{"compound": "intermetallic Y₂ThPd", "space_group": "Pnma", "method": "r²SCAN", "cell volume V [Å³]": 459.0, "number of atoms in the cell": 16}
{"compound": "intermetallic W₂MnGa₁₂", "space_group": "Cm", "method": "GGA-PBE", "cell volume V (30 atoms) [Å³]": 485.1}
{"compound": "lanthanum dititanate", "space_group": "P2₁", "method": "SevenNet-0 (machine-learned potential)", "cell volume V (44 atoms) [Å³]": 574.2, "volume per atom [Å³]": 13.05}
{"compound": "Sc₂Sb₂Se₃S₃", "space_group": "Pm", "method": "BEEF-vdW", "cell volume V [Å³]": 267.9, "number of formula units Z": 1}
{"compound": "zinc manganese tin oxide Zn₂MnSnO₆", "space_group": "P1", "method": "r2SCAN+U+rVV10", "cell volume V (Z = 8) [Å³]": 866.4, "volume per atom [Å³]": 10.83}
{"compound": "strontium copper scandium telluride SrCuScTe₃", "space_group": "Cmcm", "method": "r²SCAN", "cell volume V [Å³]": 673.4, "number of atoms in the cell": 24}
{"compound": "intermetallic Sr₂AuCu", "space_group": "Amm2", "method": "GGA-PBEsol", "cell volume V [Å³]": 222.0, "number of formula units Z": 2}
{"compound": "CaTiF6", "space_group": "Fm-3m", "method": "GGA-PBEsol", "cell volume V [Å³]": 556.7, "number of atoms in the cell": 32}
{"compound": "rubidium cesium mercury telluride RbCsHgTe", "space_group": "F4̄3m", "method": "r²SCAN", "cell volume V [Å³]": 688.7, "number of formula units Z": 4}
{"compound": "zinc-blende aluminum phosphide", "method": "GGA-PBEsol", "cell volume V (8 atoms) [Å³]": 163.8, "volume per atom [Å³]": 20.47}
{"compound": "uranium scandium antimonide U₃ScSb₅", "space_group": "P6₃/mcm", "method": "r2SCAN+rVV10", "cell volume V (Z = 2) [Å³]": 467.1}
{"compound": "intermetallic Ta₂W₂Al", "space_group": "I4/mmm", "method": "PET-OMat-S (machine-learned potential)", "cell volume V [Å³]": 168.2, "number of formula units Z": 2}
{"compound": "Ge₄SOTe₂", "space_group": "Fmm2", "method": "PET-MAD-S 1.6 (machine-learned potential)", "cell volume V (32 atoms) [Å³]": 856.9, "volume per atom [Å³]": 26.78}
{"compound": "Ru2NiAl4", "space_group": "R-3m", "method": "vdW-DF3-opt1", "cell volume V (hexagonal axes) [Å³]": 300.1, "number of formula units Z": 3}
{"compound": "GdPtSi", "space_group": "I41md", "method": "GGA-PBEsol", "cell volume V [Å³]": 239.2, "number of atoms in the cell": 12, "volume per atom [Å³]": 19.93}
{"compound": "platinum diarsenide", "space_group": "P3̄m1", "method": "r2SCAN+D3(BJ)", "cell volume V [Å³]": 54.45, "number of atoms in the cell": 3}